Computed values

formula, symmetry, theory, remark, result
orthorhombic CaZn3O4, Amm2, MACE-MPA-0 (machine-learned potential), -, unit cell volume (Z = 2) 219.6 Å³
trigonal TiO2, P3221, PBEsol, -, unit cell volume (9 atoms) 177.2 Å³
trigonal CoNi2Si6, P-3m1, PBE, -, unit cell volume 117.9 Å³; number of atoms in the cell 9
rocksalt ZrN, Fm-3m, PBE, doubtful, unit cell volume 97.10 Å³; number of formula units Z 4
rhombohedral CdZn4S2Se3, R3m, HSE06, -, unit cell volume (hexagonal axes) 687.7 Å³; number of formula units Z 3
tetragonal TiNbMo6, P4/mmm, r2SCAN, -, unit cell volume (8 atoms) 127.1 Å³
orthorhombic Pb2C, Imma, LDA, -, unit cell volume 272.2 Å³; number of formula units Z 4
orthorhombic HfIrSi, Pnma, vdW-DF2, -, unit cell volume 202.3 Å³; number of atoms in the cell 12